Q: What does rVV10 give for Zr2WS6 (C2/m)?
A: The unit cell volume (18 atoms) is 384.1 Å³.

Q: What does DFT-LDA give for HfZrTiSe6 (P312)?
A: The unit cell volume is 199.1 Å³ and the number of formula units Z is 1.

Q: What does r²SCAN give for La2MgPd5 (I4mm)?
A: The unit cell volume (16 atoms) is 326.2 Å³ and the volume per atom is 20.39 Å³.

Q: What does r²SCAN give for Zr18Nb5Mo3Co2 (P-6m2)?
A: The unit cell volume is 578.8 Å³, the number of formula units Z is 1 and the volume per atom is 20.67 Å³.

Q: What does r2SCAN+U give for KNaMnO2 (Cccm)?
A: The unit cell volume is 619.6 Å³ and the number of formula units Z is 8.

Task: estimate the r²SCAN result for W17O47 (P2/m).
Answer: unit cell volume (64 atoms) 860.2 Å³ and volume per atom 13.44 Å³

Q: What does DFT-LDA give for TiCu3 (Pm-3m) (remark: doubtful)?
A: The unit cell volume (4 atoms) is 49.40 Å³.

Task: estimate the PBE+D3(BJ) result for LiTi3Se6 (P-3m1).
Answer: unit cell volume 193.6 Å³ and number of atoms in the cell 10

Task: estimate the MS1 result for SnGe3Si6 (I-4m2).
Answer: unit cell volume (20 atoms) 443.3 Å³ and volume per atom 22.16 Å³

Task: estimate the HSE result for LiAgO2 (Pmna).
Answer: unit cell volume (8 atoms) 92.24 Å³

Task: estimate the PET-MAD-S 1.6+D3(BJ) (machine-learned potential) result for Cd3ZnTe4 (R3m).
Answer: unit cell volume (hexagonal axes) 787.6 Å³ and number of formula units Z 3

Task: estimate the SevenNet-0 (machine-learned potential) result for Pb2ZrHfO6 (I4/m).
Answer: unit cell volume 287.9 Å³ and number of formula units Z 2

Task: estimate the GGA-PBEsol result for BaTaNO2 (Imma).
Answer: unit cell volume (20 atoms) 273.8 Å³ and volume per atom 13.69 Å³

Task: estimate the r2SCAN+U result for MnSO4 (Cmcm).
Answer: unit cell volume (Z = 4) 291.4 Å³ and volume per atom 12.14 Å³

Task: estimate the HSE result for LaAuS2 (Pnnm).
Answer: unit cell volume 206.5 Å³ and number of atoms in the cell 8

Task: estimate the GGA-PBEsol result for Hf5Co4Ge (P4/mmm).
Answer: unit cell volume (Z = 1) 156.6 Å³

Task: estimate the GGA-PBEsol result for Mg3Ir2Ag (P4/mmm).
Answer: unit cell volume 93.10 Å³ and number of formula units Z 1

Task: estimate the r2SCAN+rVV10 result for Ba7In3O2 (Cmmm).
Answer: unit cell volume 786.7 Å³ and number of formula units Z 2

Q: What does r²SCAN give for CsRhSe2 (R-3m)?
A: The unit cell volume (hexagonal axes, Z = 3) is 306.5 Å³ and the volume per atom is 25.54 Å³.

Q: What does r²SCAN give for HfRh2Cu (Fm-3m)?
A: The unit cell volume is 237.1 Å³ and the number of atoms in the cell is 16.

Q: What does r²SCAN give for BaCa2BN3 (P4/mmm)?
A: The unit cell volume (7 atoms) is 123.1 Å³.

Task: estimate the GGA-PBEsol result for GaBP2 (Cm).
Answer: unit cell volume 247.3 Å³ and number of formula units Z 4

Task: estimate the GGA-PBEsol result for SrCaNH (Imma).
Answer: unit cell volume 556.3 Å³, number of atoms in the cell 32 and volume per atom 17.38 Å³

Task: estimate the r²SCAN result for BaPt2Ni (R-3m).
Answer: unit cell volume (hexagonal axes) 276.7 Å³ and number of formula units Z 3

Task: estimate the GGA-PBEsol result for BaSn2O3 (Imma).
Answer: unit cell volume 507.6 Å³, number of formula units Z 4 and volume per atom 21.15 Å³

Q: What does GGA-PBEsol give for chalcopyrite lithium selenoindate?
A: The unit cell volume is 413.5 Å³ and the number of formula units Z is 4.

Q: What does GGA-PBEsol give for Hf2ZrTiN4 (R3m)?
A: The unit cell volume (hexagonal axes) is 263.6 Å³ and the number of atoms in the cell is 24.

Task: estimate the GGA-PBEsol result for Al4Sb3As (P-43m).
Answer: unit cell volume 221.1 Å³, number of formula units Z 1 and volume per atom 27.63 Å³

Task: estimate the GGA-PBEsol result for NbGe2 (I4/mmm).
Answer: unit cell volume 95.76 Å³ and number of atoms in the cell 6

Task: estimate the r²SCAN result for CdAl2SeS3 (P1).
Answer: unit cell volume 165.0 Å³ and number of formula units Z 1

Task: estimate the GGA-PBEsol result for NbRhCoGa (F-43m).
Answer: unit cell volume (Z = 4) 221.8 Å³

Q: What does HSE give for TaCu (Pm-3m)?
A: The unit cell volume (2 atoms) is 29.79 Å³.